Simulation summary

nickel cobalt oxide (NiCo2O6) (C2/m, no. 12) by r²SCAN+SOC => Co orbital moment for magnetization along [0.56 1 −0.52] 0.026 μ_B, Co orbital moment for magnetization along [−0.04 1 0.20] 0.045 μ_B
AsCaI (P21/m, no. 11) by r²SCAN+rVV10 => imaginary dielectric function ε2 (interband only) at 0.5 eV 8.8, imaginary dielectric function ε2 (interband only) at 0.75 eV 7.8, imaginary dielectric function ε2 (interband only) at 1 eV 8.2, imaginary dielectric function ε2 (interband only) at 1.25 eV 7.6, imaginary dielectric function ε2 (interband only) at 1.5 eV 6.7, imaginary dielectric function ε2 (interband only) at 2 eV 5.8